Computed values

| Compound | Space group | Theory | Net magnetic moment [μB per atom] |
|---|---|---|---|
| CoY6I10 | P-1, no. 2 | r2SCAN+rVV10 | 0.1 |
| Ga2Mn4CN | P-3m1, no. 164 | r2SCAN | 0.0 |